Calculated properties

cubic AlPd in P2₁3, no. 198, cobalt incorporated on the palladium sublattice (Co_{Pd}), on 1 of 16 sublattice sites / r²SCAN+rVV10 / substitution energy 1.52 eV
Sc3InO in R-3m, N substituting for O, 1 in 7 / DFT-r2SCAN / substitution energy 1.60 eV
monoclinic Al₂InBP₄ in Pm, no. 6, silicon incorporated on the phosphorus sublattice (Si_{P}) (site 4 of 4), on 1 of 16 sublattice sites / DFT (LDA) (remark: doubtful: it includes the strain energy of another functional's geometry) / substitution energy 0.93 eV
rhombohedral Zr₂HfSrN₄ in R3m, no. 160, molybdenum incorporated on the zirconium sublattice (Mo_{Zr}) (site 2 of 2), on 1 of 8 sublattice sites / DFT-r2SCAN (remark: doubtful) / substitution energy 3.16 eV